First-principles data

r2SCAN + SOC gives tetragonal Cu4TiSe4 (space group I-42m) (remark: The undoped crystal's own electrons and holes change the coefficient by 10 μV/K or more up to 10¹⁸ per cm³ at 900 K, and the second set's often at heavier doping and lower temperature too. Those values hang on the gap, and on giving electrons and holes the same relaxation time. r2SCAN usually makes a gap too narrow. HSE06 gives these bands a gap of 2.05 eV) a undoped conductivity over relaxation time (900 K) of 0.0032 ×10¹⁸ per Ω m s.

HSE06 + SOC gives monoclinic In4P6N12S (space group Cm) a undoped conductivity over relaxation time (best conducting, 900 K) of 0.00094 ×10¹⁸ per Ω m s, a undoped conductivity over relaxation time (second, 900 K) of 0.00051 ×10¹⁸ per Ω m s and a undoped conductivity over relaxation time (third, 900 K) of 0.00045 ×10¹⁸ per Ω m s.

r2SCAN + SOC predicts that triclinic Nb3S5 (space group P1) (remark: The undoped crystal's own electrons and holes change the coefficient by 10 μV/K or more up to 10²⁰ per cm³ at 300 K, up to 10²⁰ at 600 K and up to 10²¹ at 900 K, and the second set's often at heavier doping and lower temperature too. Those values hang on the overlap, and on giving electrons and holes the same relaxation time. r2SCAN can close a real gap. HSE06 gives these bands no gap) has a undoped conductivity over relaxation time (best conducting, 300 K) of 5.9 ×10¹⁸ per Ω m s, a undoped conductivity over relaxation time (best conducting, 600 K) of 11 ×10¹⁸ per Ω m s, a undoped conductivity over relaxation time (best conducting, 900 K) of 17 ×10¹⁸ per Ω m s, a undoped conductivity over relaxation time (second, 300 K) of 4.6 ×10¹⁸ per Ω m s, a undoped conductivity over relaxation time (second, 600 K) of 8.2 ×10¹⁸ per Ω m s and a undoped conductivity over relaxation time (second, 900 K) of 12 ×10¹⁸ per Ω m s.

r2SCAN + SOC predicts that orthorhombic Zr3N4 (zirconium(IV) nitride) (space group Pnma) has a undoped conductivity over relaxation time (900 K) of 0.0015 ×10¹⁸ per Ω m s.

r2SCAN + SOC gives monoclinic SrAuScTe3 (space group P21/m) (remark: The undoped crystal's own electrons and holes change the coefficient by 10 μV/K or more up to 10¹⁹ per cm³ at 600 K and up to 10¹⁹ at 900 K, and the second set's often at heavier doping and lower temperature too. Those values hang on the gap, and on giving electrons and holes the same relaxation time. r2SCAN usually makes a gap too narrow. HSE06 gives these bands a gap of 0.57 eV) a undoped conductivity over relaxation time (best conducting, 300 K) of 0.027 ×10¹⁸ per Ω m s, a undoped conductivity over relaxation time (best conducting, 600 K) of 0.62 ×10¹⁸ per Ω m s, a undoped conductivity over relaxation time (best conducting, 900 K) of 2.2 ×10¹⁸ per Ω m s, a undoped conductivity over relaxation time (second, 300 K) of 0.013 ×10¹⁸ per Ω m s, a undoped conductivity over relaxation time (second, 600 K) of 0.33 ×10¹⁸ per Ω m s and a undoped conductivity over relaxation time (second, 900 K) of 1.2 ×10¹⁸ per Ω m s.

r2SCAN + SOC predicts that Zr2RuPtSb2 (space group I-42d) (remark: The undoped crystal's own electrons and holes change the coefficient by 10 μV/K or more up to 10¹⁸ per cm³ at 900 K, and the second set's often at heavier doping and lower temperature too. Those values hang on the gap, and on giving electrons and holes the same relaxation time. HSE06 gives these bands a gap of 1.59 eV) has a undoped conductivity over relaxation time (600 K) of 2.3e-05 ×10¹⁸ per Ω m s and a undoped conductivity over relaxation time (900 K) of 0.0036 ×10¹⁸ per Ω m s.

r2SCAN + SOC gives tetragonal Ag2CdSiTe4 (space group I-42m) (remark: The undoped crystal's own electrons and holes change the coefficient by 10 μV/K or more up to 10¹⁸ per cm³ at 600 K and up to 10¹⁹ at 900 K, and the second set's often at heavier doping and lower temperature too. Those values, of which some even have their sign reversed, hang on the gap, and on giving electrons and holes the same relaxation time. r2SCAN usually makes a gap too narrow. HSE06 gives these bands a gap of 0.90 eV) a undoped conductivity over relaxation time (300 K) of 4.6e-05 ×10¹⁸ per Ω m s, a undoped conductivity over relaxation time (600 K) of 0.018 ×10¹⁸ per Ω m s and a undoped conductivity over relaxation time (900 K) of 0.18 ×10¹⁸ per Ω m s.

r2SCAN + SOC gives cubic PbSe2 (lead diselenide) (space group Pa-3) (remark: The undoped crystal's own electrons and holes change the coefficient by 10 μV/K or more up to 10¹⁸ per cm³ at 300 K, up to 10¹⁹ at 600 K and up to 10¹⁹ at 900 K, and the second set's often at heavier doping and lower temperature too. Those values hang on the gap, and on giving electrons and holes the same relaxation time. r2SCAN usually makes a gap too narrow. HSE06 gives these bands a gap of 0.32 eV) a undoped conductivity over relaxation time (300 K) of 0.054 ×10¹⁸ per Ω m s, a undoped conductivity over relaxation time (600 K) of 0.51 ×10¹⁸ per Ω m s and a undoped conductivity over relaxation time (900 K) of 2.0 ×10¹⁸ per Ω m s.

HSE06 + SOC predicts that Ba4AsPO (space group Cmcm) has a undoped conductivity over relaxation time (a, 600 K) of 4.4e-05 ×10¹⁸ per Ω m s, a undoped conductivity over relaxation time (a, 900 K) of 0.0042 ×10¹⁸ per Ω m s, a undoped conductivity over relaxation time (b, 600 K) of 1.1e-05 ×10¹⁸ per Ω m s, a undoped conductivity over relaxation time (b, 900 K) of 0.0011 ×10¹⁸ per Ω m s, a undoped conductivity over relaxation time (c, 600 K) of 4.4e-05 ×10¹⁸ per Ω m s and a undoped conductivity over relaxation time (c, 900 K) of 0.0042 ×10¹⁸ per Ω m s.

r2SCAN + SOC gives monoclinic Ga2Te3 (gallium(III) telluride) (space group Cc) (remark: The undoped crystal's own electrons and holes change the coefficient by 10 μV/K or more up to 10¹⁸ per cm³ at 900 K, and the second set's often at heavier doping and lower temperature too. Those values hang on the gap, and on giving electrons and holes the same relaxation time. r2SCAN usually makes a gap too narrow. HSE06 gives these bands a gap of 1.15 eV) a undoped conductivity over relaxation time (600 K) of 0.0021 ×10¹⁸ per Ω m s and a undoped conductivity over relaxation time (900 K) of 0.057 ×10¹⁸ per Ω m s.

r2SCAN + SOC gives stannite Ag2CdSnS4 (remark: The undoped crystal's own electrons and holes change the coefficient by 10 μV/K or more up to 10¹⁸ per cm³ at 600 K and up to 10¹⁹ at 900 K, and the second set's often at heavier doping and lower temperature too. Those values, of which some even have their sign reversed, hang on the gap, and on giving electrons and holes the same relaxation time. r2SCAN usually makes a gap too narrow. HSE06 gives these bands a gap of 1.31 eV) a undoped conductivity over relaxation time (a, 600 K) of 0.011 ×10¹⁸ per Ω m s, a undoped conductivity over relaxation time (a, 900 K) of 0.16 ×10¹⁸ per Ω m s, a undoped conductivity over relaxation time (c, 600 K) of 0.0093 ×10¹⁸ per Ω m s and a undoped conductivity over relaxation time (c, 900 K) of 0.14 ×10¹⁸ per Ω m s.

HSE06 + SOC predicts that orthorhombic In4AsP3 (space group Amm2) has a undoped conductivity over relaxation time (600 K) of 0.00011 ×10¹⁸ per Ω m s and a undoped conductivity over relaxation time (900 K) of 0.0067 ×10¹⁸ per Ω m s.

r2SCAN + SOC gives monoclinic Sr2CaIn2As4 (space group C2/m) (remark: The undoped crystal's own electrons and holes change the coefficient by 10 μV/K or more up to 10¹⁸ per cm³ at 600 K and up to 10¹⁹ at 900 K, and the second set's often at heavier doping and lower temperature too. Those values, of which some even have their sign reversed, hang on the gap, and on giving electrons and holes the same relaxation time. r2SCAN usually makes a gap too narrow. HSE06 gives these bands a gap of 0.73 eV) a undoped conductivity over relaxation time (third, 300 K) of 0.00011 ×10¹⁸ per Ω m s, a undoped conductivity over relaxation time (third, 600 K) of 0.024 ×10¹⁸ per Ω m s and a undoped conductivity over relaxation time (third, 900 K) of 0.18 ×10¹⁸ per Ω m s.

r2SCAN + SOC predicts that BaAgScSe2S (space group Cmcm) has a undoped conductivity over relaxation time (600 K) of 2e-05 ×10¹⁸ per Ω m s and a undoped conductivity over relaxation time (900 K) of 0.0023 ×10¹⁸ per Ω m s.